AgScS₂(101̄2) in P3̄m1 (S termination above AgSc, from the bulk band edges) was studied in r2SCAN meta-GGA, where its surface electron affinity χ equals 4.45 eV.
RuGa2 in I4/mmm was studied in PET-OMAD-S (machine-learned potential), where its atomic volume equals 13.8 Å³ per atom.
Within DFT (PBEsol), a phosphorus dopant on a magnesium site (P_{Mg}) in B1 MgSe (1 out of 16) is found to have a ΔE_sub of 4.26 eV.
Within HSE06 hybrid DFT, hexagonal aluminum nitride (112̄0)/cubic silicon (110) (remark: this method missed its lab check) is found to have a valence band offset of AlN with respect to Si of -2.67 eV and a conduction band offset of AlN with respect to Si of 1.84 eV. When the interface of Si with AlN is measured, the valence band offset is 2.8 eV (in size, film, XPS) and the conduction band offset is 2.3 eV (AlN's edge is the higher, film, evaluated from XPS band alignment).
Within r2SCAN meta-GGA, TiNi2Si3 in I4/mmm is found to have an atomic volume of 13.3 Å³ per atom.
Ba₂PdPt₃Ge₄ in P4̄m2 was studied in r2SCAN meta-GGA, where its number of electrons in occupied 5p states per Ba atom equals 6.0, its band center ε_5p − E_F of occupied Ba states equals -13.14 eV, its number of electrons in occupied 4d states per Pd atom equals 9.3, its band center ε_4d − E_F of occupied Pd states equals -3.34 eV, its number of electrons in occupied 5d states per Pt atom equals 9.0 and its band center ε_5d − E_F of occupied Pt states equals -3.50 eV.
Within r2SCAN meta-GGA, EuMg₂Si₂ in I4/mmm is found to have an unscreened Drude plasma energy of 3.23 eV, a lowest principal unscreened plasma frequency of 2.95 eV, a lowest plasmon energy ħω_pl of 13.42 eV, an absorptance averaged over the solar spectrum in the opaque limit of 53 %, a luminous transmittance of a 10 nm thick film of 27 % and a width of the energy range where the principal components of Re ε differ in sign of 0.00 eV.
Mg₃HgTe₄ in I4̄2m (temperature: 600, bands: hse06, carriers: electrons, doping: 19) was studied in r²SCAN's bands fitted to HSE06's (with spin-orbit coupling), where its energy gap E_g of the band structure used, at the HSE06+SOC level equals 2.03 eV.
In₃NpCl₆ in P2₁/c was studied in r²SCAN+U, where its d_NN(Np–Cl) equals 2.75 Å and its d_NN(In–Cl) equals 3.00 Å.
RbSb₂ in C2/m was studied in r²SCAN + spin-orbit coupling (remark: The undoped crystal's own electrons and holes change the coefficient by 10 μV/K or more up to 10¹⁸ per cm³ at 600 K and up to 10¹⁹ at 900 K, and the second set's often at heavier doping and lower temperature too. Those values, of which some even have their sign reversed, hang on the gap, and on giving electrons and holes the same relaxation time. r2SCAN usually makes a gap too narrow. HSE06 gives these bands a gap of 0.83 eV), where its conductivity-to-relaxation-time ratio (undoped, most conductive direction, 300 K) equals 1.8e-05 ×10¹⁸ per Ω m s, its conductivity-to-relaxation-time ratio (undoped, most conductive direction, 600 K) equals 0.020 ×10¹⁸ per Ω m s, its conductivity-to-relaxation-time ratio (undoped, most conductive direction, 900 K) equals 0.28 ×10¹⁸ per Ω m s, its relaxation-time-normalized conductivity at 300 K (undoped, second-highest principal value) equals 1.3e-05 ×10¹⁸ per Ω m s, its relaxation-time-normalized conductivity at 600 K (undoped, second-highest principal value) equals 0.016 ×10¹⁸ per Ω m s and its relaxation-time-normalized conductivity at 900 K (undoped, second-highest principal value) equals 0.21 ×10¹⁸ per Ω m s.
Within r2SCAN meta-GGA, a free-standing 2D crystal of Mo₂S₂SeTe (in-plane strain: +2.4%, biaxial) (remark: doubtful) is found to have a valence band maximum below the vacuum level of 5.78 eV.
Within r2SCAN meta-GGA, LiBeB₁₄ in Imma is found to have a maximum ρλ over the transport axes of 44.4 ×10⁻¹⁶ Ω m².
Cu₂InAlS₄ in I4̄2m was studied in r²SCAN + spin-orbit coupling (remark: The undoped crystal's own electrons and holes change the coefficient by 10 μV/K or more up to 10¹⁸ per cm³ at 900 K, and the second set's often at heavier doping and lower temperature too. Those values hang on the gap, and on giving electrons and holes the same relaxation time. r2SCAN usually makes a gap too narrow. HSE06 gives these bands a gap of 1.75 eV), where its thermoelectric power of the undoped crystal at 600 K with density-of-states scattering equals -725 μV/K and its thermoelectric power of the undoped crystal at 900 K with density-of-states scattering equals -472 μV/K.
a-Hf₂₀.₅Sc₁₈.₉O₄₃N₁₇.₆ was studied in r²SCAN+rVV10 (remark: a learned potential made the glass; this method failed its lab check; its conductivities tend to be low), where its thermal conductivity (Allen-Feldman, 100 K) equals 0.399 W/mK, its thermal conductivity (Allen-Feldman, 150 K) equals 0.567 W/mK, its thermal conductivity (Allen-Feldman, 200 K) equals 0.695 W/mK, its thermal conductivity (Allen-Feldman, 250 K) equals 0.786 W/mK, its thermal conductivity (Allen-Feldman, 400 K) equals 0.931 W/mK and its thermal conductivity (Allen-Feldman, 500 K) equals 0.975 W/mK.
Within HSE06 hybrid DFT, C15H15FN2O3 in P-1 is found to have a calculated band-gap energy of 4.22 eV.
PaNpO₄ in R3̄m was studied in r2SCAN meta-GGA, where its formation enthalpy equals -3.87 eV atom⁻¹.